When MgHg4Se5 (space group I-4m2, No. 119) is calculated with r2SCAN+rVV10, the cell volume V is 567.6 Å³, the number of formula units Z is 2 and the volume per atom is 28.38 Å³.
We ran GGA-PBEsol on Tl2HgSnTe4 (space group I-42m, No. 121) and found that its cell volume V is 498.8 Å³ and its number of formula units Z is 2.
When CaGeP2S6 (space group R3, No. 146) is calculated with r2SCAN+rVV10, the cell volume V (hexagonal axes) is 689.4 Å³ and the number of formula units Z is 3.
When KTaS3 (space group Cmcm, No. 63) is calculated with r2SCAN+rVV10, the cell volume V is 525.2 Å³ and the number of formula units Z is 4.
We ran DFT-LDA on kesterite Cu2ZnSnS4 and found that its cell volume V (Z = 2) is 302.2 Å³.
We ran r²SCAN on Ti2CN (space group P4/mmm, No. 123) and found that its cell volume V (4 atoms) is 39.12 Å³ and its volume per atom is 9.780 Å³.
When MoGeSi (space group I4mm) is calculated with r²SCAN, the cell volume V (6 atoms) is 85.14 Å³.
When Mg2HfZrIr2Ga2 (space group P-4m2, No. 115) is calculated with GAM, the cell volume V (8 atoms) is 138.8 Å³ and the volume per atom is 17.35 Å³.
We ran PET-OMat-S (machine-learned potential) on C49 ZrSi2 and found that its cell volume V is 202.1 Å³, its number of atoms in the cell is 12 and its volume per atom is 16.84 Å³.
When BaMgAu2In2 (space group P-3m1, No. 164) is calculated with PET-MAD-S 1.6 (machine-learned potential), the cell volume V (Z = 1) is 153.1 Å³ and the volume per atom is 25.52 Å³.
We ran PBE+D4+U on HgBiO2 (space group P4mm) and found that its cell volume V is 71.48 Å³ and its number of atoms in the cell is 4.
When LiTaOsSi (space group F-43m, No. 216) is calculated with MS2, the cell volume V (16 atoms) is 218.3 Å³.
When Fe6AlGe (space group P4/mmm, No. 123) is calculated with BEEF-vdW, the cell volume V is 97.64 Å³ and the number of formula units Z is 1.
When La2IBr5 (space group Cm, No. 8) is calculated with HSE06+D3(BJ), the cell volume V is 496.7 Å³ and the number of formula units Z is 2.
When YTl6H (space group P4/nmm, No. 129) is calculated with r2SCAN+rVV10, the cell volume V is 406.2 Å³, the number of formula units Z is 2 and the volume per atom is 25.39 Å³.
When NiAl (space group R-3m, No. 166) is calculated with EAM (force field), the cell volume V (hexagonal axes) is 73.42 Å³ and the number of formula units Z is 3.
We ran GGA-PBEsol on B2 CsI and found that its cell volume V (2 atoms) is 91.93 Å³.
When γ-TiAl (space group P4/mmm) is calculated with PET-OMAD-S (machine-learned potential), the cell volume V is 31.55 Å³ and the number of formula units Z is 1.
When Mo3NbCN2 (space group Imm2) is calculated with PET-OMat-S (machine-learned potential), the cell volume V is 160.1 Å³ and the number of formula units Z is 2.
We ran SevenNet-0 (machine-learned potential) on HfZrTa3NbC6 (space group Cm, No. 8) and found that its cell volume V is 281.9 Å³ and its number of formula units Z is 2.
We ran r²SCAN on TiNb2C3 (space group I4_1/amd, No. 141) and found that its cell volume V (Z = 8) is 523.2 Å³.
We ran HSE on KZnHgGaSe4 (space group I-4, No. 82) and found that its cell volume V is 457.7 Å³ and its number of atoms in the cell is 16.
We ran r2SCAN+D4 on CsO2Cl (space group Cmcm, No. 63) and found that its cell volume V is 362.2 Å³ and its number of atoms in the cell is 16.
We ran HSE12 on RuPd3Ni2 (space group P2/m) and found that its cell volume V is 79.38 Å³ and its number of atoms in the cell is 6.